{"formula": "rhombohedral Sc₂(CN₂)₃", "sg": "R-3c, No. 167", "case": "nitrogen vacancy (VN), in equilibrium with the phases into which the crystal would decompose", "xc": "r²SCAN with HSE06 band edges", "remark": "further charges may be stable", "formation energy with Fermi level in mid gap [eV]": 1.94}
{"formula": "monoclinic CaNb₂O(P₄O₁₃)(P₂O₇)", "sg": "C2/m, No. 12", "xc": "DFT-r2SCAN", "hole Frohlich coupling": 8.10, "mean longitudinal polar phonon [meV]": 81}